r²SCAN run on rhombohedral Ca3FeO6 (space group R-3, #148) finished: volumetric mass density = 3.43 g/cm^3, energy above the convex hull of competing phases = 90 meV per atom, E_coh = 5.14 eV/atom, total DOS at the Fermi energy = 0.65 per eV per atom
r²SCAN run on tetragonal Zr2VSb (space group P4/mmm, #123) finished: volumetric mass density = 7.331 g/cm^3, mean nearest-neighbour distance = 2.972 angstrom, a-axis lattice constant = 3.610 angstrom, cell parameter along the c axis = 6.172 angstrom, average nearest-neighbor distance at the 10-coordinate V site = 2.986 angstrom